Calculated properties

Formula  Space group  Case  Functional  Result
Br9Nb2Rb5S4  Immm  -  r2SCAN+rVV10 shifted to the HSE06 gap  computed offset of the absorption onset above the band gap 0.55 eV; photon energy at which the direct absorption coefficient reaches 10 μm⁻¹ 3.84 eV; absorption coefficient at 589 nm from direct transitions 0.00 per μm; ideal solar cell efficiency η (thickness L = 0.5 μm, direct absorption) 2.5 %
HfTi5Sn4  P4/m  -0.75% biaxial strain in the (001) plane  DFT-r2SCAN  computed band gap 0.0 eV